DFT results

Formula, Space group, Theory, Result
Fr2TlEuF6, Fm-3m, r2SCAN, "electrons per atom (filled shells, Eu 4f) 6.2; band centre from the valence band top (filled shells, Eu 4f) -0.89 eV; electrons per atom (filled shells, F 2p) 5.6; band centre from the valence band top (filled shells, F 2p) -3.08 eV"
C6H17BClN, P21, r2SCAN+rVV10, "electrons per atom (filled shells, N 2p) 3.4; band centre from the valence band top (filled shells, N 2p) -5.50 eV; electrons per atom (filled shells, Cl 3p) 5.4; band centre from the valence band top (filled shells, Cl 3p) -1.35 eV"
Cu3AuAl2, C2/m, r2SCAN, "electrons per atom (filled shells, Cu 3d) 9.8; band centre from the Fermi level (filled shells, Cu 3d) -3.45 eV; electrons per atom (filled shells, Au 5d) 9.6; band centre from the Fermi level (filled shells, Au 5d) -6.02 eV; electrons per atom (filled shells, Al 3p) 2.5; band centre from the Fermi level (filled shells, Al 3p) -4.56 eV"
tetragonal GePd2Ti, "I4/mmm, #139", r2SCAN, "electrons per atom (filled shells, Ge 4p) 3.1; band centre from the Fermi level (filled shells, Ge 4p) -3.83 eV"
monoclinic AgAuBr4, "C2/c, #15", r2SCAN+rVV10, "electrons per atom (filled shells, Ag 4d) 9.9; band centre from the valence band top (filled shells, Ag 4d) -2.21 eV; electrons per atom (filled shells, Au 5d) 9.2; band centre from the valence band top (filled shells, Au 5d) -4.36 eV; electrons per atom (filled shells, Br 4p) 5.3; band centre from the valence band top (filled shells, Br 4p) -2.50 eV"
RbCaFe4As4, P4/mmm, r2SCAN, "electrons per atom (filled shells, As 4p) 4.2; band centre from the Fermi level (filled shells, As 4p) -3.12 eV"
hexagonal CrGa3Ge2Sc3, "P-62m, #189", r2SCAN, "electrons per atom (filled shells, Sc 3d) 1.9; band centre from the Fermi level (filled shells, Sc 3d) -2.28 eV; electrons per atom (filled shells, Cr 3d) 5.1; band centre from the Fermi level (filled shells, Cr 3d) -2.21 eV; electrons per atom (filled shells, Ga 4s) 1.1; band centre from the Fermi level (filled shells, Ga 4s) -7.12 eV"
tetragonal FeRh8, "I4/mmm, #139", r2SCAN, "electrons per atom (filled shells, Fe 3d) 6.4; band centre from the Fermi level (filled shells, Fe 3d) -3.66 eV; electrons per atom (filled shells, Rh 4d) 8.2; band centre from the Fermi level (filled shells, Rh 4d) -3.08 eV"
monoclinic Fr2Mg2Po3, "C2/m, #12", r2SCAN+rVV10, "electrons per atom (filled shells, Po 6p) 5.3; band centre from the valence band top (filled shells, Po 6p) -1.72 eV"
cubic nickel monoaluminide, "P213, #198", r2SCAN, "electrons per atom (filled shells, Ni 3d) 8.9; band centre from the Fermi level (filled shells, Ni 3d) -2.08 eV; electrons per atom (filled shells, Al 3p) 2.4; band centre from the Fermi level (filled shells, Al 3p) -4.04 eV"
tetragonal CaGe2Zn2, "I4/mmm, #139", r2SCAN, "electrons per atom (filled shells, Zn 3d) 10; band centre from the Fermi level (filled shells, Zn 3d) -8.19 eV; electrons per atom (filled shells, Ge 4s) 1.6; band centre from the Fermi level (filled shells, Ge 4s) -9.43 eV; electrons per atom (filled shells, Ge 4p) 3.9; band centre from the Fermi level (filled shells, Ge 4p) -3.63 eV"
trigonal AlIrO6Pd, "P-31c, #163", r2SCAN, "electrons per atom (filled shells, Pd 4d) 8.0; band centre from the Fermi level (filled shells, Pd 4d) -3.98 eV; electrons per atom (filled shells, Al 3p) 0.6; band centre from the Fermi level (filled shells, Al 3p) -5.48 eV; electrons per atom (filled shells, Ir 5d) 6.3; band centre from the Fermi level (filled shells, Ir 5d) -4.63 eV"
tetragonal Ba2LaRh, "P4/nmm, #129", r2SCAN, "electrons per atom (filled shells, Ba 5p) 6.0; band centre from the Fermi level (filled shells, Ba 5p) -14.60 eV; electrons per atom (filled shells, La 5d) 2.1; band centre from the Fermi level (filled shells, La 5d) -2.00 eV; electrons per atom (filled shells, La 4f) 0.2; band centre from the Fermi level (filled shells, La 4f) -1.85 eV"
Pt5GeSi, P4/mmm, r2SCAN, "electrons per atom (filled shells, Si 3p) 2.9; band centre from the Fermi level (filled shells, Si 3p) -5.29 eV"
orthorhombic Pd3Sc2Si4, "Cmce, #64", r2SCAN, "electrons per atom (filled shells, Sc 3d) 2.0; band centre from the Fermi level (filled shells, Sc 3d) -2.19 eV; electrons per atom (filled shells, Pd 4d) 9.2; band centre from the Fermi level (filled shells, Pd 4d) -4.53 eV; electrons per atom (filled shells, Si 3p) 2.9; band centre from the Fermi level (filled shells, Si 3p) -3.96 eV"
triclinic C18H42N4O4, "P-1, #2", r2SCAN+rVV10, "electrons per atom (filled shells, C 2p) 2.9; band centre from the valence band top (filled shells, C 2p) -3.77 eV; electrons per atom (filled shells, H 1s) 0.7; band centre from the valence band top (filled shells, H 1s) -4.43 eV; electrons per atom (filled shells, O 2p) 4.8; band centre from the valence band top (filled shells, O 2p) -2.81 eV"